Computed values

formula; symmetry; method; result
BaNiSn intermetallic; No. 14; r2SCAN; "unit cell volume (12 atoms) 330.8 Å³; volume per atom 27.57 Å³"
yttrium scandium indium nitride (YScInN3); No. 156; r2SCAN; "unit cell volume (Z = 1) 77.46 Å³; volume per atom 12.91 Å³"
MoS8Se2Sn4; No. 156; rev-vdW-DF2; "unit cell volume (15 atoms) 337.3 Å³; volume per atom 22.48 Å³"
CsOsF6; R-3; GAM; "unit cell volume (hexagonal axes) 452.4 Å³; number of atoms in the cell 24; volume per atom 18.85 Å³"
sodium lithium bromide (NaLiBr2); No. 123; PBE+D3(BJ); "unit cell volume 92.12 Å³; number of formula units Z 1"
MgZnSeS; P3m1; r2SCAN; "unit cell volume (4 atoms) 91.20 Å³; volume per atom 22.80 Å³"
barium bismuth tantalum oxide (Ba2BiTaO6); No. 148; PBEsol; "unit cell volume (hexagonal axes) 470.2 Å³; number of formula units Z 3"
PSZr; No. 129; r2SCAN; unit cell volume (6 atoms) 102.2 Å³
sodium titanium vanadium selenide (NaTi2VSe4); No. 12; r2SCAN; "unit cell volume (Z = 2) 313.8 Å³; volume per atom 19.61 Å³"
CsSbSe2; P-1; r2SCAN+rVV10; unit cell volume (Z = 4) 567.2 Å³
mullite-type Al2Bi2Fe2O9; -; r2SCAN+U; unit cell volume (Z = 2) 389.7 Å³
silver titanium telluride (AgTiTe2); No. 156; r2SCAN; unit cell volume (4 atoms) 108.4 Å³
Nd2O3; C2/m; mBEEF; "unit cell volume 151.0 Å³; number of atoms in the cell 10"
magnesium oxide (MgO); No. 186; MACE-MPA-0 (machine-learned potential); unit cell volume (Z = 4) 97.36 Å³
MgAgGaSe3; Cm; r2SCAN; "unit cell volume 304.6 Å³; number of atoms in the cell 12"
Ge7Sn; P3m1; PBE; unit cell volume (8 atoms) 204.7 Å³
strontium copper magnesium fluoride (SrCuMgF6); No. 15; r2SCAN+U; "unit cell volume (Z = 4) 498.2 Å³; volume per atom 13.84 Å³"
MgZnO2; Cm; PBE; unit cell volume (32 atoms) 392.9 Å³
potassium niobium tungsten oxide (KNbWO6); No. 74; MACE-MPA-0+D3(BJ) (machine-learned potential); "unit cell volume 568.4 Å³; number of formula units Z 4; volume per atom 15.79 Å³"
BiO2SeY; No. 63; r2SCAN; "unit cell volume 359.8 Å³; number of formula units Z 4; volume per atom 17.99 Å³"
cesium yttrium vanadium sulfide (CsYVS4); No. 11; r2SCAN+rVV10; "unit cell volume (Z = 2) 384.0 Å³; volume per atom 27.43 Å³"
niobium carbide (Nb2C); No. 164; PET-OMat-S (machine-learned potential); "unit cell volume (Z = 1) 42.91 Å³; volume per atom 14.30 Å³"
Al5Bi2PSb2; No. 160; GAM; "unit cell volume (hexagonal axes) 904.6 Å³; number of formula units Z 3"
gamma''-NbNi3; I4/mmm; PBEsol; "unit cell volume (Z = 2) 95.13 Å³; volume per atom 11.89 Å³"
rock-salt INa; -; TPSS; "unit cell volume 275.7 Å³; number of atoms in the cell 8"
Sc2In2AlN5; C2/m; CHGNet 0.3.0 (machine-learned potential); "unit cell volume 230.8 Å³; number of formula units Z 2"
Ga2Al2Sb2O9; Pbam; r2SCAN; "unit cell volume 364.2 Å³; number of formula units Z 2; volume per atom 12.14 Å³"
O3-CoNaO2; No. 166; r2SCAN; "unit cell volume (hexagonal axes) 111.3 Å³; number of formula units Z 3"
cadmium zinc selenide (Cd4ZnSe5); No. 119; r2SCAN; "unit cell volume 551.6 Å³; number of formula units Z 2"
mercury zinc sulfide (HgZn3S4); No. 115; Stillinger-Weber (force field); "unit cell volume 168.3 Å³; number of formula units Z 1"
aluminum yttrium scandium oxide (Al2YSc3O9); No. 156; PBEsol; unit cell volume (Z = 1) 159.1 Å³
CoNiAg4 intermetallic; No. 123; r2SCAN; "unit cell volume 90.94 Å³; number of formula units Z 1"